First-principles data

## RbSb2Cl7 (space group P-1)
r²SCAN+rVV10 results
occupied Cl 3p band center relative to the valence band maximum: -1.97 eV

## GaSb (space group P4_2/mnm)
r²SCAN+rVV10 results
occupied Sb 5p band center relative to the valence band maximum: -2.97 eV

## NaMnPuCl6 (space group P-31c)
r²SCAN+U results
occupied Cl 3p band center relative to the valence band maximum: -2.81 eV

## Ag2HgSnTe3S (space group Cm)
r²SCAN+rVV10 results
occupied S 3p band center relative to the valence band maximum: -3.39 eV

## RbNa2LaCl6 (space group R3)
r²SCAN+rVV10 results
occupied Cl 3p band center relative to the valence band maximum: -0.84 eV

## PaBrCl3 (space group C2/m)
r²SCAN+rVV10 results
occupied Cl 3p band center relative to the valence band maximum: -3.99 eV

## Tl2BaMnCl6 (space group P2_1/c)
r²SCAN+U+rVV10 results
occupied Mn 3d band center relative to the valence band maximum: -2.65 eV
chlorine 3p occupation number per atom: 5.6
occupied Cl 3p band center relative to the valence band maximum: -2.00 eV

## RbTlFeCl4 (space group P-1)
r²SCAN+U+rVV10 results
occupied Fe 3d band center relative to the valence band maximum: -3.60 eV
chlorine 3p occupation number per atom: 5.6
occupied Cl 3p band center relative to the valence band maximum: -2.56 eV